Simulation summary

Q: What does r²SCAN give for Ba1 F6 Ru1 in P-1, #2?
A: The average Bader volume of Ba is 23.0 Å³, the average Bader volume of Ru is 10.4 Å³ and the average Bader volume of F is 13.4 Å³.

Task: estimate the r²SCAN+D3(BJ) result for C6H14N4O4Te2 in P-1 (at 0.5 GPa).
Answer: min. optical phonon freq. at Γ (imag. as negative) 41.26 cm-1

Task: estimate the r²SCAN+rVV10 result for YSn2TaN4 in I-42m.
Answer: mean atomic volume 15.1 Å3/atom

Task: estimate the PET-OMat-S (machine-learned potential) result for As3 Ga6 N1 P2 in P3m1, #156.
Answer: min. optical phonon freq. at Γ (imag. as negative) 40.34 cm-1